{"compound": "CaSnSiO5", "space_group": "C2/c", "method": "DFT-r2SCAN", "main Raman peak position [cm^-1]": 319, "area percentage of the strongest Raman peak": 26, "absolute Raman scattering efficiency of the strongest line [×10⁻⁹ per cm per sr]": 45, "total Raman scattering efficiency [×10⁻⁹ per cm per sr]": 180, "mean ε∞": 3.21}
{"compound": "Mg2MnSnO6", "space_group": "R3, no. 146", "system": "for T = 300 K", "method": "r2SCAN+U", "median mean free path of heat carriers [nm]": 91, "thermal-conductivity-weighted median phonon group velocity [km s⁻¹]": 4.3, "median lifetime of the phonons responsible for heat conduction [ps]": 17}
{"compound": "Cs2Te3", "space_group": "Cmc2_1, no. 36", "system": "p-type conduction", "method": "r2SCAN + spin-orbit coupling", "remark": "The undoped crystal's own electrons and holes change the coefficient by 10 μV/K or more up to 10¹⁸ per cm³ at 600 K and up to 10¹⁹ at 900 K, and the second set's often at heavier doping and lower temperature too. Those values, of which some even have their sign reversed, hang on the gap, and on giving electrons and holes the same relaxation time. r2SCAN usually makes a gap too narrow. HSE06 gives these bands a gap of 1.08 eV", "thermoelectric power at 600 K and a carrier density of 1e+18 cm⁻³ [μV/K]": 525, "thermoelectric power at 600 K and a carrier density of 1e+19 cm⁻³ [μV/K]": 535, "thermoelectric power at 600 K and a carrier density of 1e+20 cm⁻³ [μV/K]": 339, "thermoelectric power at 600 K and a carrier density of 1e+21 cm⁻³ [μV/K]": 138}
{"compound": "Sb3TeAt7", "space_group": "P3m1, no. 156", "method": "r2SCAN+rVV10", "NN Sb–Te separation [angstrom]": 2.97, "NN Sb–At separation [angstrom]": 3.12}
{"compound": "Sb2S2Te", "system": "sheet", "method": "HSE06+D3", "theoretical min. direct gap [eV]": 1.638}
{"compound": "Fe3Al2Ge", "space_group": "C2/m, no. 12", "method": "r2SCAN+rVV10", "maximum local moment m_max [μ_B]": 2.25, "μ_0M_s [T]": 0.00, "spin polarization ratio at the Fermi energy (absolute value) [%]": 0.00}
{"compound": "Sn2F3Cl", "space_group": "P2_13, no. 198", "method": "HSE12s", "theoretical maximum bandgap in the neighbourhood of the Fermi energy [eV]": 4.547, "theoretical E_LUMO − E_HOMO [eV]": 4.547}
{"compound": "PdNiCu (110) surface", "space_group": "I4mm, no. 107", "system": "7.5 Å thick film", "method": "vdW-DF-cx", "N(E) within ~0.2 eV of EF [states/eV per atom]": 1.548, "spin polarization near the Fermi level [%]": -70.12, "maximum spin magnetic moment on a single atom [μ_B]": 0.697}